First-principles data

According to DFT-HSE06, a vacancy on the S sublattice (V_S) in Cu2Ga2SeS3 (C2, No. 5) (site 4c at 0.25 0.24 0.25) (remark: further charges may be stable) has a (0/-1) thermodynamic transition level above the valence band edge of 1.59 eV, a (0/-1) thermodynamic transition level below the conduction band edge of 0.35 eV, a (-1/-2) thermodynamic transition level above the valence band edge of 1.72 eV and a (-1/-2) thermodynamic transition level below the conduction band edge of 0.22 eV.

At the HSE06 + SOC level, conduction-band electrons in W3MoTe6Se2 (P3m1, No. 156) shows a thermoelectric power (TEP) at 600 K with doping of 1e+18 per cubic centimetre of -144 uV/K, a thermoelectric power (TEP) at 600 K with doping of 1e+19 per cubic centimetre of -263 uV/K and a thermoelectric power (TEP) at 600 K with doping of 1e+20 per cubic centimetre of -102 uV/K.

At the DFT-r2SCAN level, a neutral Sc antisite on the In site (Sc_In) in ScPd2In2 (P-3m1, No. 164) (30-atom cell) shows an average nearest-neighbor outward relaxation at the defect site of -0.008 Å and a maximum change in position of a host atom of 0.105 Å.

According to HSE06 + SOC, hole-type charge carriers in TiTeSe4 (Imma, No. 74) has a thermoelectric power (TEP) at 600 K with doping of 1e+18 per cubic centimetre of 326 uV/K, a thermoelectric power (TEP) at 600 K with doping of 1e+19 per cubic centimetre of 188 uV/K and a thermoelectric power (TEP) at 600 K with doping of 1e+20 per cubic centimetre of 112 uV/K.

According to DFT-r2SCAN, Cu2Mo4O13 (P-1) has a ρ of 4.32 g/cm^3, an energy above the lowest-energy combination of other phases of 37 meV atom⁻¹ and a cohesive energy Ec of 5.34 eV atom⁻¹.

At the r²SCAN+rVV10 level, Sr2AsH (P2_1/c, No. 14) shows a principal component of the electric field gradient at the arsenic site of -1.99 ×10²¹ V/m², an EFG asymmetry parameter η at the As site of 0.58, an absolute value of eQV_zz/h at the arsenic nucleus of 15.0 MHz, a highest pure quadrupole resonance frequency of arsenic of 7.90 MHz, a principal component of the electric field gradient at the hydrogen site of -0.097 ×10²¹ V/m² and an EFG asymmetry parameter η at the H site of 0.87.

According to r²SCAN+rVV10, LiInI2 (Pnma, No. 62) has a nearest-neighbour Li–I distance of 2.70 Å and a nearest-neighbour In–I distance of 3.36 Å.

At the DFT-r2SCAN level, NbMo4 (C2/m, No. 12) shows a stiffness coefficient c11 of 386 GPa, a stiffness coefficient c12 of 181 GPa, a stiffness coefficient c13 of 195 GPa, a stiffness coefficient c22 of 393 GPa, a stiffness coefficient c23 of 186 GPa and a stiffness coefficient c33 of 370 GPa.